Computed values

r2SCAN+U gives MnTaF7 (space group Imma) a V/N of 17.3 Å³ per atom.
r²SCAN gives half-Heusler LiInSn a calculated E_g of 0.00 eV.
GGA-PBE predicts that NaNGeO (space group R3m) has a lowest optical phonon frequency at Γ (imaginary shown as negative) of 49.33 cm-1.
RPBE gives AlBPSb (space group P3m1) a V/N of 20.2 Å³ per atom.
r2SCAN+U gives K2V3O6(PO4) (space group Pna21) a volumetric mass density of 3.11 g/cc and an energy above the lowest-energy combination of other phases of 6 meV/atom.
r2SCAN+rVV10 gives BiSeI (space group P3m1) an interlayer sliding barrier of 1.05 meV/Å².
GGA-PBE gives 1T-CrTe2 (space group P-3m1) a ΔH_f of -0.19 eV atom⁻¹.
MACE-MPA-0 (machine-learned potential) gives rock-salt ScSe (space group Fm-3m) a G_H of 38.41 GPa, an aggregate Young's modulus Y (VRH) of 97.94 GPa, a second-order elastic constant C11 of 187.2 GPa, a second-order elastic constant C12 of 15.12 GPa, a second-order elastic constant C44 of 20.85 GPa and a ν (Hill average) of 0.275.
r²SCAN gives Ca5Si2N6 (space group C2/m) a volumetric mass density of 3.06 g/cc, an energy above the lowest-energy combination of other phases of 18 meV/atom and a cohesive energy E_c of 5.06 eV atom⁻¹.
PBEsol+DMFT at 600 K with a fixed double counting, paramagnetic predicts that YCo3Ni2 (space group P6/mmm) (double counting: fixed, kelvin: 600) has a band gap of the paramagnetic state from DMFT of 0.0 eV, a DMFT quasiparticle mass enhancement m*/m_b of 2.1, a DMFT electronic specific heat coefficient per formula unit of 75.3 mJ/(mol K²), a largest long-lived local moment along one axis in paramagnetic DMFT of 0.7 Bohr magnetons and a largest equal-time local moment ⟨m_z²⟩^(1/2) from dynamical mean-field theory (DMFT) of 1.59 Bohr magnetons.
r2SCAN+rVV10 predicts that BaCl2 (space group P-62m) has a lowest optical phonon frequency at Γ of 47 cm-1, a highest phonon frequency at Γ with the non-analytical term correction of 231 cm-1 and a mean polar phonon frequency of 88 cm-1.
learned potential, on a structure that it relaxed and DFT didn't gives the (1 1 1) NiRh3As2 surface (space group P-4m2) a H adsorption energy from a machine-learned potential (structure relaxed with the same potential) of -0.70 eV, a MLIP adsorption energy of CH3 (MLIP-relaxed structure) of 0.37 eV and a ΔE_ads(H) − ΔE_ads(CH3) (MLIP energies, MLIP-relaxed geometry) of -1.07 eV.
r²SCAN gives Na2VSiO5 (space group P4/nmm) (remark: the magnetic order is undecided) a magnetic moment per atom of 0.00 μB per atom.
r²SCAN predicts that YAlF6 (space group Imma) has a volumetric mass density of 2.49 g/cc, an energy above the lowest-energy combination of other phases of 76 meV/atom and a cohesive energy E_c of 5.72 eV atom⁻¹.
r2SCAN+rVV10 predicts that Rb4CuO2I2 (space group Fmmm) has a calculated E_g of 1.23 eV.
r²SCAN gives Ba2FeVO6 (space group P4/mmm) a calculated E_g of 0.00 eV.
GGA-PBEsol predicts that a neutral V_O center (next to 1 Hf and 1 Ti) in Pb2HfTiO6 (space group Pmm2) (40-atom supercell, elemental reference states) has a defect formation enthalpy ΔH_f of 5.03 eV.
r2SCAN+U predicts that Li2Ni3Al2O8 (space group P1) has a volumetric mass density of 4.63 g/cc and a Fermi-level density of states of 0.076 per eV per atom.
GGA-PBEsol gives cubic antiperovskite Sr3NSb (under an applied pressure of 1 GPa) a lowest optical phonon frequency at Γ (imaginary shown as negative) of 77.15 cm-1, an average lattice thermal conductivity at 300 K of 2.627 W/(m K) and a mean κ_lat of the monoisotopic crystal at T = 300 K of 2.635 W/(m K).
r2SCAN+rVV10 gives CaSbSe2I (space group C2/m) a magnetic moment per atom of 0.00 μB per atom.
r²SCAN gives ZrV2H5 (space group I4_1/amd) a volumetric mass density of 5.34 g/cc, an energy above the lowest-energy combination of other phases of 144 meV/atom, a cohesive energy E_c of 3.60 eV atom⁻¹ and a Fermi-level density of states of 0.52 per eV per atom.
r²SCAN predicts that K2BaSrAs2 (space group Pmn21) has an optical dielectric constant calculated with r2SCAN of 5.99.
r²SCAN gives Na3Co2SiO6 (space group C2/m) a magnetic moment per atom of 0.08 μB per atom.
GGA-PBEsol gives Ba2BiTaO6 (space group R-3) a cell parameter a of 6.075 angstrom, a lattice parameter c of 14.59 angstrom, a volumetric mass density of 8.126 g/cc and a mean nearest-neighbour distance of 2.165 angstrom.
PET-MAD-S 1.6+D3(BJ) (machine-learned potential) gives a freestanding sheet of SnGeS2Se2 (space group Pm) (2-layer slab) a cleavage energy of 0.36 J m-2.
LDA predicts that antifluorite Rb2S (under an applied pressure of 6 GPa) (remark: without LO-TO splitting) has a top zone-centre optical mode of 226 cm-1.
GGA-PBEsol predicts that antifluorite Na2Se (space group Fm-3m) (under an applied pressure of 1 GPa) (remark: doubtful) has an orientationally averaged effective hole mass (harmonic average) of 0.729 mₑ.
PET-MAD-S 1.6 (machine-learned potential) predicts that the (0001) surface of In2S3 (space group R-3c) (6.0 Å film) has a γ_surf of 0.34 J m-2.
r²SCAN gives CsSrI3 (space group Cmcm) a B_0 of 13 GPa.
r2SCAN+D4, averaged at 300 K predicts that BI3 (space group P63/mmc) has an avg. m_h* of 1.18 mₑ.
r²SCAN predicts that Cu2VO3(PO4) (space group Cm) has a FM stabilisation energy against the most favourable competing order of -9 meV per magnetic atom.
r²SCAN gives sinoite (Si2N2O) ((010)-plane biaxial strain: -2%) a calculated smallest direct gap of 5.966 eV.